Calculated properties

Ta-Nb-Cr compound Ta2NbCr in P4/mmm by r2SCAN -> main component V_zz of the EFG tensor at Ta 4.49 ×10²¹ V/m², asymmetry parameter of the electric field gradient at Ta 0.00, Ta quadrupolar coupling magnitude 344 MHz, highest NQR transition frequency for Ta 73.7 MHz, main component V_zz of the EFG tensor at Nb -1.14 ×10²¹ V/m², asymmetry parameter of the electric field gradient at Nb 0.00
VO in P63/mmc by r2SCAN+U -> largest local moment 2.11 μB, saturation magnetization 0.00 T, energy change from FM to the most stable non-FM ordering -507.6 meV per magnetic atom